First-principles data

1. tetragonal KMgP (space group P4/nmm): HSE06+D3 cell volume (Z = 2) 139.3 Å³, volume per atom 23.21 Å³
2. Sr2Cu3O2(BO3)2 (space group C2/m): r2SCAN volume of the conventional unit cell 415.5 Å³, number of formula units Z 2
3. monoclinic Sr2PbO4 (space group P21/m): r2SCAN conventional cell volume 262.4 Å³, number of formula units Z 2
4. tetragonal B3As2Sb (space group I-4m2): PBEsol unit cell volume 180.1 Å³, number of formula units Z 2
5. orthorhombic MnCo5Ni4 (space group Pmmm): r2SCAN (remark: doubtful) volume of the unit cell (10 atoms) 110.3 Å³
6. HfIr (space group P4/mmm): PBEsol unit cell volume 33.76 Å³, number of formula units Z 1, volume per atom 16.88 Å³
7. Zr2AlN (space group P63/mmc): PBE conventional cell volume (Z = 2) 132.1 Å³
8. tetragonal HfCo2SiB (space group I4mm): r2SCAN unit-cell volume (10 atoms) 115.0 Å³, volume per atom 11.50 Å³